intermetallic HfPt2Au in I4/mmm
functional: r²SCAN-L
volume of the unit cell (Z = 2): 135.5 Å³

magnesium ruthenium gallium boride Mg2Ru5GaB2 in Pmc2_1
functional: r2SCAN
volume of the conventional unit cell (Z = 2): 256.0 Å³

iron tin selenide Fe2SnSe5 in P2_1/c
functional: r²SCAN+rVV10
volume of the unit cell: 612.8 Å³
number of formula units Z: 4
volume per atom: 19.15 Å³

lithium bismuth oxide LiBiO3 in Pnna
functional: r2SCAN
conventional cell volume: 244.2 Å³
number of formula units Z: 4

tin tungsten oxide SnWO5 in Pm
functional: WC
unit cell volume (7 atoms): 94.78 Å³

C14H24Ge2 in C2/m
functional: rVV10
volume of the unit cell (80 atoms): 774.0 Å³
volume per atom: 9.675 Å³

EuIrGe2 in Cmcm
functional: r2SCAN
cell volume (Z = 4): 328.2 Å³

sodium thallium niobium bromide Na2TlNbBr8 in P-1
functional: r²SCAN+rVV10
volume of the conventional unit cell (12 atoms): 355.1 Å³

Ge3 Pt3 Ru1 Si1 in Pm
functional: PBEsol
unit cell volume: 123.6 Å³
number of formula units Z: 1

chromium hafnium arsenide CrHfAs2 in P-3m1
functional: N12
unit cell volume (4 atoms): 67.15 Å³

sodium tantalum oxide Na3TaO4 in P2/c
functional: r2SCAN
cell volume (Z = 2): 191.7 Å³

lutetium aluminum gallium nitride Lu2Al2GaN5 in R-3m
functional: r2SCAN
conventional cell volume (hexagonal axes): 315.9 Å³
number of formula units Z: 3

lead cadmium sulfide Pb3CdS4 in R-3m
functional: PBE
cell volume V (hexagonal axes, 24 atoms): 609.6 Å³

SnMoS2Te2 in P-6m2
functional: rev-vdW-DF2
unit cell volume (Z = 1): 141.8 Å³

Cl1 H1 O1 Sr1 in P6_3mc
functional: MACE-MPA-0 (machine-learned potential)
cell volume V: 154.9 Å³
number of atoms in the cell: 8

Al1 As1 Ga1 In1 Sb2 in Pm
functional: r2SCAN
unit cell volume (12 atoms): 346.2 Å³

MgNi2In in P4/mmm
functional: PET-OMat-S (machine-learned potential)
cell volume (4 atoms): 58.96 Å³
volume per atom: 14.74 Å³

lanthanum chromium ruthenium phosphide La2CrRu3P4 in P-4m2
functional: PET-OMat-S (machine-learned potential)
conventional cell volume: 170.4 Å³
number of atoms in the cell: 10

sodium barium hydride NaBaH3 in Imma
functional: r2SCAN
conventional cell volume: 318.0 Å³
number of atoms in the cell: 20

erbium zirconium carbide ErZrC2 in R-3m
functional: r2SCAN
volume of the unit cell (hexagonal axes): 169.3 Å³
number of formula units Z: 3

hafnium iron silicide HfFeSi in Pnma
functional: PET-OMAD-S (machine-learned potential)
unit cell volume: 169.7 Å³
number of atoms in the cell: 12

LaAgTiO4 in P4/nmm
functional: HSE06
unit-cell volume: 186.9 Å³
number of formula units Z: 2

strontium palladium boride SrPd3B in Imma
functional: PBEsol
cell volume: 354.9 Å³
number of formula units Z: 4
volume per atom: 17.75 Å³

intermetallic Pt5Ni4Co in P4/mmm
functional: PET-OMat-S (machine-learned potential)
unit-cell volume: 133.5 Å³
number of formula units Z: 1

BiInS2 in R-3m
functional: optB86b-vdW
volume of the conventional unit cell (hexagonal axes, Z = 6): 632.9 Å³

Pd3Ni4 in R3m
functional: MEAM (force field)
unit cell volume (hexagonal axes, Z = 3): 269.8 Å³

vanadium aluminum arsenide V2AlAs3 in P6_3mc
functional: r²SCAN+rVV10
volume of the conventional unit cell: 223.7 Å³
number of formula units Z: 2
volume per atom: 18.64 Å³

manganese oxide MnO in Pmn2_1
functional: r2SCAN
unit cell volume: 214.9 Å³
number of formula units Z: 8

S3 Se1 Zn4 in P-43m
functional: rSCAN
unit cell volume: 161.2 Å³
number of formula units Z: 1
volume per atom: 20.15 Å³

intermetallic V5Ag in P4/nmm
functional: r2SCAN
cell volume (Z = 2): 172.3 Å³
volume per atom: 14.36 Å³

Pt3CuAl4 in Pmmm
functional: PET-OMat-S (machine-learned potential)
unit-cell volume (8 atoms): 115.2 Å³

Ge1 O8 Sn2 Ta1 in Pmm2
functional: PBEsol
unit cell volume (12 atoms): 133.0 Å³
volume per atom: 11.08 Å³